{"formula": "hexagonal CCdFO3Rb", "sg": "P-6m2, hexagonal", "xc": "DFT (r2SCAN)", "remark": "has imaginary modes", "most negative vibrational frequency of the lattice [cm-1]": -246, "maximum phonon frequency [cm-1]": 1543, "frequency of the highest longitudinal optical (LO) mode at the Γ point [cm-1]": 1543}